Simulation summary

GaSnTe (space group R-3m), sheet, 2 layers by vdW-DF3-opt1 => cleavage energy 0.27 J/m²
SnMgAt4 (space group C2/m), 2D sheet, 2 ML by r2SCAN+D3(BJ) => cleavage energy 0.21 J/m²
niobium oxydibromide (space group C2), 2D sheet, 1 monolayer by r2SCAN+D3(BJ)-ATM => cleavage energy 0.20 J/m²
Li2SeI6 (space group R-3), 2D sheet, 3 ML by rVV10 => cleavage energy 0.32 J/m²
W4NbS5Se5 (space group Cm), 2D sheet, 2 ML by rVV10 => cleavage energy 0.51 J/m²
TeAsI (space group P2_1/m), 2D sheet, 2 ML by HSE06+D3 => cleavage energy 0.19 J/m²
Y2O2BrI (space group P4mm), sheet, 2 layers by r2SCAN+D3(BJ) => cleavage energy 0.29 J/m²
RhTeCl (space group C2/m), 2D sheet, 1 monolayer by rVV10 => cleavage energy 0.42 J/m²
titanium(IV) telluride (space group R-3m), 2D sheet, 4 ML by r2SCAN+D3(BJ) => cleavage energy 0.40 J/m²
CoSeBr (space group C2/m), 2D sheet, 4 ML by rVV10 => cleavage energy 0.41 J/m²
ordered In0.5Ga0.5S0.5Te0.5 (space group P-3m1), 2D sheet, 2 ML by HSE06+D3 => cleavage energy 0.22 J/m²
rhenium ditelluride (space group P-1), 2D sheet, 2 ML by SevenNet-0+D3(BJ) (machine-learned potential) => cleavage energy 0.62 J/m²